Task: estimate the PET-MAD-S 1.6 (machine-learned potential) result for Ta2NbSb (#131).
Answer: modulus of rigidity (Hill average) 84.93 GPa, aggregate Young's modulus Y (VRH) 216.3 GPa, elastic stiffness constant C11 330.6 GPa, elastic stiffness constant C12 67.87 GPa, elastic stiffness constant C13 80.41 GPa and elastic stiffness constant C33 313.9 GPa

Q: What does r2SCAN shifted to the HSE06 gap give for Sr2YBiO6 (#225)?
A: The energy at which direct absorption first reaches 10 per micrometre is 5.04 eV, the absorption coefficient at 589 nm from direct transitions is 0.00 per μm and the η_max of an ideal 0.5 μm thick solar cell (direct transitions only) is 0.0 %.

Q: What does HSE06 + spin-orbit coupling give for holes in Bi2(CO3)3 (I213)?
A: The Seebeck coefficient S at T = 900 K and doping concentration 1e+18 cm⁻³ is 757 μV/K, the Seebeck coefficient S at T = 900 K and doping concentration 1e+19 cm⁻³ is 558 μV/K, the Seebeck coefficient S at T = 900 K and doping concentration 1e+20 cm⁻³ is 361 μV/K and the Seebeck coefficient S at T = 900 K and doping concentration 1e+21 cm⁻³ is 170 μV/K.

Task: estimate the r2SCAN+U result for MnTi2GeO6 (#146).
Answer: distance to the convex hull 142 meV/atom and density 4.53 g/cm3

Task: estimate the r2SCAN result for LaIrSb (#189).
Answer: lanthanum electric field gradient (Vzz) -5.85 ×10²¹ V/m², La quadrupolar coupling constant CQ (absolute value) 29.2 MHz, highest-frequency La NQR line 6.21 MHz, antimony electric field gradient (Vzz) 13.4 ×10²¹ V/m² and ηQ(Sb) 0.22

Q: What does r2SCAN+rVV10 with HSE06 band edges give for a vacant Ba site in BaYCuTe2Se (#63) (at the allowed chemical potentials that minimize its formation energy)?
A: The formation energy (charge 0, Fermi level at VBM) is 1.98 eV, the formation energy (charge -1, Fermi level at VBM) is 2.01 eV and the formation energy (charge -2, Fermi level at VBM) is 2.13 eV.

Q: What does r2SCAN+rVV10 give for the 57Fe Mössbauer spectrum of C12H11FeNO5S (P-1)?
A: The isomeric shift of Fe referred to alpha iron is -0.14 mm/s, the Mössbauer quadrupole splitting of iron is -0.55 mm/s, the iron electric field gradient (Vzz) is -3.05 ×10²¹ V/m² and the ηQ(Fe) is 0.69.

Task: estimate the r2SCAN result for LaAu8Ga4 (#139).
Answer: Ga quadrupolar coupling constant CQ (absolute value) 11.1 MHz and highest-frequency Ga NQR line 5.62 MHz

Q: What does r2SCAN give for V3Fe (#123)?
A: The iron electric field gradient (Vzz) is 3.41 ×10²¹ V/m² and the ηQ(Fe) is 0.00.

Task: estimate the r2SCAN result for TiNbN2 (#123).
Answer: volume 10.2 Å³ per atom

Q: What does r2SCAN+rVV10 shifted to the HSE06 gap give for CsBaTmCl6 (P-31c) (remark: 4f levels left out)?
A: The energy at which direct absorption first reaches 1 per micrometre is 6.99 eV, the calculated absorption threshold measured from the band-gap energy is 0.17 eV, the energy at which direct absorption first reaches 10 per micrometre is 7.15 eV, the absorption coefficient at 589 nm from direct transitions is 0.00 per μm and the η_max of an ideal 0.5 μm thick solar cell (direct transitions only) is 0.0 %.

Task: estimate the r2SCAN result for CrSi (P213).
Answer: incompressibility 160 GPa

Task: estimate the PBEsol0 result for NiCN2 (R-3m) (-4.5% biaxial strain in the (0001) plane).
Answer: maximum zone-centre vibrational frequency of the computational cell 2298 cm-1, highest spin magnetic moment among all atomic sites 1.592 μ_B, E_strain 28.85 meV/atom and mean in-plane normal stress in the tension-positive convention -11.33 GPa

Q: What does r2SCAN give for HfZrC (P3m1)?
A: The elastic shear modulus is 58.7 GPa, the elastic modulus (E) is 154 GPa, the Poisson ratio (ν) is 0.31, the density is 9.20 g/cm3, the bulk modulus is 135 GPa and the elastic anisotropy index Aᵁ is 7.4.

Q: What does LDA give for TaWMo2P4 (Fmm2)?
A: The volume is 14.3 Å³ per atom.

Task: estimate the r2SCAN result for ZnAlPSe (R3m).
Answer: effective hole mass parallel to the ab plane 0.53 mₑ and hole effective mass along [001] 0.97 mₑ